Simulation summary

According to r2SCAN, TlAlW2O8 [P-3m1, trigonal] has a conventional cell volume (Z = 1) of 199.1 Å³ and a volume per atom of 16.59 Å³.

At the WC level, LaO2 [Fm-3m] shows a conventional cell volume (12 atoms) of 185.4 Å³.

According to r2SCAN+rVV10, AgHg4O4Cl [C2/c] has a conventional cell volume of 692.8 Å³ and a number of atoms in the cell of 40.

At the r2SCAN+rVV10 level, CsHgPuSe3 [Cmcm, orthorhombic] shows a conventional cell volume (24 atoms) of 761.3 Å³ and a volume per atom of 31.72 Å³.

At the r2SCAN+D4 level, tetraindium triselenide [P-3m1, trigonal] shows a conventional cell volume (7 atoms) of 218.8 Å³ and a volume per atom of 31.26 Å³.

At the EAM (force field) level, PtCoCu6 [P4/mmm, tetragonal] shows a conventional cell volume (8 atoms) of 93.23 Å³ and a volume per atom of 11.65 Å³.

According to r2SCAN, Mo2NiPd6 [Fmmm, orthorhombic] has a conventional cell volume of 522.7 Å³, a number of atoms in the cell of 36 and a volume per atom of 14.52 Å³.

According to r2SCAN+rVV10, Cs3SrSn2Br9 [P-3m1, trigonal] has a conventional cell volume (Z = 1) of 596.2 Å³.

At the PBEsol+D3(BJ) level, H2InI5 [P1, triclinic] shows a conventional cell volume (Z = 1) of 246.8 Å³.

At the PBEsol level, MgZrPdAg [F-43m, cubic] shows a conventional cell volume of 283.6 Å³ and a number of atoms in the cell of 16.

According to r2SCANh, Bi16Zr7TiO40 [Cm, monoclinic] has a conventional cell volume of 1687 Å³ and a number of formula units Z of 2.

According to r2SCAN, Mn3Ge2 [R-3m] has a conventional cell volume (hexagonal axes, 30 atoms) of 452.4 Å³.

According to r2SCAN+rVV10, Cs2Li2VTe4 [C222] has a conventional cell volume (Z = 2) of 635.9 Å³ and a volume per atom of 35.33 Å³.

According to MACE-MPA-0 (machine-learned potential), InGa6Sb7 [R3m] has a conventional cell volume (hexagonal axes) of 1290 Å³ and a number of formula units Z of 3.

According to r2SCAN+U+rVV10, molybdenum dichloride [I4/mmm, tetragonal] has a conventional cell volume of 601.2 Å³ and a number of formula units Z of 8.

According to r2SCAN, K7SbS6 [R3] has a conventional cell volume (hexagonal axes) of 1400 Å³ and a number of atoms in the cell of 42.